First-principles data

- BaSr2Y2Cu2PtO10 [Cm]: HSE06 hybrid DFT sizes of the largest moments within atomic spheres (Cu) 0.70 μB
- SrBi3Fe3TiO12 [R3]: HSE06 hybrid DFT sizes of the largest moments within atomic spheres (Fe) 4.00 μB, sizes of the largest moments within atomic spheres (O) 0.12 μB
- monoclinic Cs2UI4Cl2 [C2/m]: HSE06 hybrid DFT sizes of the largest moments within atomic spheres (U) 1.88 μB
- orthorhombic TbCu(SO4)(OH)3 [Pnma]: HSE06 hybrid DFT (remark: 4f moments left out) sizes of the largest moments within atomic spheres (Cu) 0.76 μB
- Mg2Ta2VO8 [C2/c]: HSE06 hybrid DFT sizes of the largest moments within atomic spheres (V) 2.22 μB
- trigonal nickel silicate hydroxide (Ni3Si2O5(OH)4) [P31m]: HSE06 hybrid DFT sizes of the largest moments within atomic spheres (Ni) 1.72 μB
- orthorhombic Ni3O2(BO3) [Pbam]: HSE06 hybrid DFT sizes of the largest moments within atomic spheres (Ni) 1.73 μB, sizes of the largest moments within atomic spheres (O) 0.14 μB
- La2CuPtO6 [P21/m]: HSE06 hybrid DFT sizes of the largest moments within atomic spheres (Cu) 0.69 μB
- monoclinic LiCoP2O7 [P21]: HSE06 hybrid DFT sizes of the largest moments within atomic spheres (Co) 3.13 μB, sizes of the largest moments within atomic spheres (O) 0.13 μB
- rhombohedral Ag2MgMn2O6 [R-3]: HSE06 hybrid DFT sizes of the largest moments within atomic spheres (Mn) 2.69 μB
- tetragonal Sr2Bi2Ti2OF2 [I4/mmm]: HSE06 hybrid DFT sizes of the largest moments within atomic spheres (Ti) 0.67 μB
- rhombohedral Mn3CrO8 [R-3m]: HSE06 hybrid DFT sizes of the largest moments within atomic spheres (Mn) 2.70 μB, sizes of the largest moments within atomic spheres (Cr) 1.75 μB
- monoclinic MnGe2F6 [C2/c]: HSE06 hybrid DFT sizes of the largest moments within atomic spheres (Mn) 4.29 μB
- triclinic TlCu2PdCl8 [P-1]: HSE06 hybrid DFT sizes of the largest moments within atomic spheres (Cu) 0.33 μB, sizes of the largest moments within atomic spheres (Cl) 0.10 μB
- orthorhombic Cu9Ta16O48 [Fmmm]: HSE06 hybrid DFT sizes of the largest moments within atomic spheres (Cu) 0.75 μB
- monoclinic KCoFe(PO4)2 [P21/c]: HSE06 hybrid DFT sizes of the largest moments within atomic spheres (Fe) 3.98 μB, sizes of the largest moments within atomic spheres (Co) 2.61 μB, sizes of the largest moments within atomic spheres (O) 0.10 μB
- cubic KHg2UCl6 [Fm-3m]: HSE06 hybrid DFT sizes of the largest moments within atomic spheres (U) 1.06 μB
- triclinic V2O3F3 [P1]: HSE06 hybrid DFT sizes of the largest moments within atomic spheres (V) 0.77 μB, sizes of the largest moments within atomic spheres (O) 0.13 μB
- triclinic molybdenum pentachloride (MoCl5) [P-1]: HSE06 hybrid DFT sizes of the largest moments within atomic spheres (Mo) 0.67 μB
- Fe2VO4 [C2/m]: HSE06 hybrid DFT sizes of the largest moments within atomic spheres (Fe) 3.78 μB, sizes of the largest moments within atomic spheres (V) 1.49 μB
- monoclinic Mg2VWO6 [P21/c]: HSE06 hybrid DFT sizes of the largest moments within atomic spheres (V) 1.54 μB, sizes of the largest moments within atomic spheres (W) 0.40 μB
- monoclinic MgMnP2O7 [C2]: HSE06 hybrid DFT sizes of the largest moments within atomic spheres (Mn) 4.25 μB
- trigonal Ba3UZr2O9 [P-3m1]: HSE06 hybrid DFT sizes of the largest moments within atomic spheres (U) 1.64 μB
- cubic Fr2UI6 [Fm-3m]: HSE06 hybrid DFT sizes of the largest moments within atomic spheres (U) 2.02 μB